| crystal | space group | functional | average volume of platinum atoms by Bader partitioning [Å³] | average volume of germanium atoms by Bader partitioning [Å³] | average volume of selenium atoms by Bader partitioning [Å³] |
|---|---|---|---|---|---|
| Ge1 Pt1 Se1 | P21/c, monoclinic | DFT (r2SCAN) | 20.8 | 15.1 | 21.8 |